{"formula": "CaMoC2", "sg": "P63/mmc", "xc": "r²SCAN", "ρ_calc [g cm⁻³]": 5.10, "cohesive energy [eV/atom]": 5.82, "total DOS at the Fermi energy [per eV per atom]": 0.25}
{"formula": "cubic PdCsCl3", "sg": "Pm-3m, No. 221", "xc": "r2SCAN+rVV10", "ρ_calc [g cm⁻³]": 4.61, "energy relative to the most stable decomposition products [meV per atom]": -44, "cohesive energy [eV/atom]": 3.27}
{"formula": "LiHfRhPt", "sg": "F-43m", "xc": "PBEsol", "ρ_calc [g cm⁻³]": 13.33, "total DOS at the Fermi energy [per eV per atom]": 0.34}
{"formula": "hexagonal AgGdSi", "sg": "P-6m2, No. 187", "xc": "r²SCAN", "ρ_calc [g cm⁻³]": 7.77, "energy relative to the most stable decomposition products [meV per atom]": 75, "cohesive energy [eV/atom]": 4.36, "total DOS at the Fermi energy [per eV per atom]": 0.42}
{"formula": "hexagonal CrLa3SbN3", "sg": "P63/m, No. 176", "xc": "r2SCAN+rVV10", "ρ_calc [g cm⁻³]": 6.39, "energy relative to the most stable decomposition products [meV per atom]": 15, "cohesive energy [eV/atom]": 5.62}
{"formula": "rhombohedral Pt3PdK2O6", "sg": "R-3m, No. 166", "xc": "r2SCAN+rVV10", "ρ_calc [g cm⁻³]": 7.15, "cohesive energy [eV/atom]": 4.34}
{"formula": "Th3In", "sg": "Pm-3n", "xc": "PBE", "ρ_calc [g cm⁻³]": 10.63, "cohesive energy [eV/atom]": 5.32, "total DOS at the Fermi energy [per eV per atom]": 1.29}
{"formula": "marcasite NaO2", "experiment": "density 2.25 g/cm³ (marcasite type (III), below -77 C)", "xc": "r²SCAN", "ρ_calc [g cm⁻³]": 2.31, "cohesive energy [eV/atom]": 3.11}
{"formula": "CdFe2S4", "sg": "Pc", "xc": "r²SCAN", "ρ_calc [g cm⁻³]": 3.70, "cohesive energy [eV/atom]": 3.76}
{"formula": "monoclinic FeAg2F6", "sg": "P21, No. 4", "xc": "r2SCAN+U", "ρ_calc [g cm⁻³]": 4.80, "energy relative to the most stable decomposition products [meV per atom]": 37, "total DOS at the Fermi energy [per eV per atom]": 0.31}
{"formula": "monoclinic InNaSi2O6", "sg": "C2/c, No. 15", "experiment": "density 4.13 g/cm³ (pyroxene, calculated from X-ray cell)", "xc": "r²SCAN", "ρ_calc [g cm⁻³]": 4.13, "energy relative to the most stable decomposition products [meV per atom]": -30, "cohesive energy [eV/atom]": 5.62}
{"formula": "tetragonal AlTi5Sb2", "sg": "I4/mcm, No. 140", "xc": "r²SCAN", "ρ_calc [g cm⁻³]": 5.95, "energy relative to the most stable decomposition products [meV per atom]": -33, "cohesive energy [eV/atom]": 4.58, "total DOS at the Fermi energy [per eV per atom]": 0.69}